Simulation summary

crystal & functional & remark & result \\
\hline
germanium–silicon with 50% silicon content, grown at 600 °C and doped with gallium to 10^20.22 atoms/cm³ & our DFT code (r2SCAN) & - & log₁₀ of the free-hole density n_h in cm⁻³ 20.22; acceptor binding energy 0.0241 eV; thermodynamic supersaturation -0.0607 eV \\
SnO doped to 10^17 cm⁻³ with thallium and grown at 400 °C with the anion chemical potential a fraction 1 of the way from the anion-poor to the anion-rich limit & our DFT code (r2SCAN) & - & log₁₀ of the free-hole density n_h in cm⁻³ 19.35; acceptor binding energy 0.0606 eV; log₁₀ of the solubility C_sol in cm⁻³ 19.65; thermodynamic supersaturation -0.416 eV \\
ZnTe with 30% MgTe, doped with 10^17.3 cm⁻³ Li, grown at 1000 °C with anion share 0.8 & our DFT code (r2SCAN) & - & log₁₀ of the free-hole density n_h in cm⁻³ 18.44; acceptor binding energy 0.0935 eV; log₁₀ of the solubility C_sol in cm⁻³ 20.77; thermodynamic supersaturation -1.11 eV \\
SnS doped to 10^19.63 cm⁻³ with sodium and grown at 450 °C with the anion chemical potential a fraction 1 of the way from the anion-poor to the anion-rich limit & VASP (PBEsol with hybrid band edges) & - & log₁₀ of the free-hole density n_h in cm⁻³ 19.64; log10 of the compensating charge density in cm⁻³ 13.42; thermodynamic supersaturation -0.171 eV \\
B-doped Si (10^20.04 cm⁻³) grown at 700 °C & our DFT code (r2SCAN) & - & log₁₀ of the free-hole density n_h in cm⁻³ 20.04; thermodynamic supersaturation 0.353 eV \\
MoSe₂ doped to 10^20.32 cm⁻³ with niobium and grown at 1100 °C with the anion chemical potential a fraction 0.85 of the way from the anion-poor to the anion-rich limit & our DFT code (r2SCAN) & - & log₁₀ of the free-hole density n_h in cm⁻³ 20.32; acceptor binding energy 0.0840 eV; log₁₀ of the solubility C_sol in cm⁻³ 20.93; thermodynamic supersaturation -0.387 eV \\
Si:Ga,Sn grown at 750 °C with [Ga] = 10^20.12 cm⁻³ and [Sn] = 10^20 cm⁻³ & VASP (PBEsol with hybrid band edges) & - & log₁₀ of the free-hole density n_h in cm⁻³ 20.11; log₁₀ of the solubility C_sol in cm⁻³ 19.07; thermodynamic supersaturation 0.443 eV \\
GaAs alloyed with 23% AlAs, co-doped with 10^18.65 cm⁻³ Cd and 10^16.5 cm⁻³ Se and grown at 400 °C with an anion share of 0.39 & VASP (PBEsol with hybrid band edges) & - & log₁₀ of the free-hole density n_h in cm⁻³ 18.04; thermodynamic supersaturation 0.582 eV \\
Ga-doped Si (10^20.02 cm⁻³) grown at 650 °C & VASP (PBEsol with hybrid band edges) & - & log₁₀ of the free-hole density n_h in cm⁻³ 20.01; acceptor binding energy 0.0431 eV; log₁₀ of the solubility C_sol in cm⁻³ 18.74; thermodynamic supersaturation 0.489 eV \\
K-doped (10^19.3 cm⁻³) SnS alloyed with 50% SnSe and grown at 625 °C with an anion share of 0.7 & VASP (PBEsol with hybrid band edges) & - & log₁₀ of the free-hole density n_h in cm⁻³ 19.43; log10 of the compensating charge density in cm⁻³ 15.29; log₁₀ of the solubility C_sol in cm⁻³ 20.09; thermodynamic supersaturation -0.283 eV \\
Be-doped (10^17.4 cm⁻³) AlSb alloyed with 45% AlAs and grown at 900 °C with an anion share of 0.25 & HSE (33% exact exchange) defect energies in mass action & - & log₁₀ of the free-hole density n_h in cm⁻³ 17.34; log₁₀ of the solubility C_sol in cm⁻³ 18.61; thermodynamic supersaturation -0.533 eV \\
CuI doped to 10^17 cm⁻³ with selenium and grown at 200 °C in 10^0 bar of hydrogen with the anion chemical potential a fraction 0.77 of the way from the anion-poor to the anion-rich limit & VASP (PBEsol with hybrid band edges) & hydrogen from H2 or its compound with the anion, whichever gives it the lower chemical potential & log₁₀ of the free-hole density n_h in cm⁻³ 18.66; log10 of the compensating charge density in cm⁻³ 16.87; thermodynamic supersaturation 0.0748 eV \\